Simulation summary

When Ba2MgO6Se [Fm-3m] is calculated with DFT-r2SCAN (remark: without LO-TO splitting), the top zone-centre optical mode is 669 cm⁻¹.

We ran r2SCAN+U+rVV10 on Cl3MoSe [C2/c] (remark: without LO-TO splitting) and found that its top zone-centre optical mode is 357 cm⁻¹.

We ran DFT-PBEsol on In3GaP3As [Cm] (+1.2% biaxial strain in the (001) plane) (remark: without LO-TO splitting) and found that its top zone-centre optical mode is 338 cm⁻¹.

We ran PET-OMat-S (machine-learned potential) on Sn4GaS8 [F-43m] (remark: without LO-TO splitting) and found that its top zone-centre optical mode is 284 cm⁻¹.

We ran DFT-r2SCAN on CuSi2Ta [P4/nmm] (at the lattice parameters of HfCuSi2) (remark: without LO-TO splitting) and found that its top zone-centre optical mode is 335 cm⁻¹.

When AsFO [P21] is calculated with r2SCAN+rVV10 (remark: without LO-TO splitting), the top zone-centre optical mode is 797 cm⁻¹.

When aluminium selenide [R-3c] is calculated with PET-OMat-S (machine-learned potential) (remark: without LO-TO splitting), the top zone-centre optical mode is 348 cm⁻¹.

We ran r2SCANh on LaNb7O19 [P321] (remark: without LO-TO splitting) and found that its top zone-centre optical mode is 1000 cm⁻¹.

When Sc5GaTe4 [I4/m] is calculated with MACE-MPA-0 (machine-learned potential) (remark: without LO-TO splitting), the top zone-centre optical mode is 201 cm⁻¹.

We ran r2SCAN+rVV10 on CaSe3Sn [R-3] (remark: without LO-TO splitting) and found that its top zone-centre optical mode is 227 cm⁻¹.

When CrFeMgO4 [P4122] is calculated with r2SCAN+U (remark: without LO-TO splitting), the top zone-centre optical mode is 671 cm⁻¹.

We ran DFT-PBEsol on PdSn2 [Fm-3m] (-1.5% uniaxial strain along [001]) (remark: without LO-TO splitting) and found that its top zone-centre optical mode is 144 cm⁻¹.